DFT results

According to DFT (r2SCAN), orthorhombic Nd5AgTe4 (Immm) has a G-modulus of 28 GPa and an E-modulus of 72 GPa.